[PBE+D3] ordered CdSe0.25S0.75 (space group P-43m): unit cell volume = 209.6 Å³, number of atoms in the cell = 8
[r2SCAN+rVV10] AuI (space group P42/ncm): volume of the unit cell = 255.2 Å³, number of formula units Z = 4
[r2SCAN+rVV10] C3H9Cl3GaSb (space group Pnma): conventional cell volume = 954.0 Å³, number of atoms in the cell = 68
[PBEsol] Ni2HfY (space group P4/mmm): unit cell volume = 68.33 Å³, number of atoms in the cell = 4, volume per atom = 17.08 Å³
[r²SCAN] YPd4Sn6 (space group I-42m): cell volume V = 496.5 Å³, number of atoms in the cell = 22
[r2SCAN+rVV10] SnCdCuAgSe4 (space group I-4): unit-cell volume (16 atoms) = 412.6 Å³, volume per atom = 25.79 Å³
[SevenNet-l3i5 (machine-learned potential)] rutile-type zirconium oxide: unit cell volume (6 atoms) = 79.99 Å³
[r2SCAN+U] Ni5O6 (space group P4/mmm): unit cell volume (11 atoms) = 105.1 Å³
[MACE-MPA-0+D3(BJ) (machine-learned potential)] PbHgTe2 (space group R3m): cell volume (hexagonal axes, 12 atoms) = 434.8 Å³
[r²SCAN] HfTa3Nb4 (space group Im-3m): conventional cell volume (Z = 2) = 294.6 Å³
[vdW-DF2] Ga3B2Bi5 (space group I-4m2): conventional cell volume (Z = 2) = 624.9 Å³, volume per atom = 31.25 Å³
[PBE+D3(BJ)] In3Se2S (space group Cm): cell volume = 672.5 Å³, number of formula units Z = 4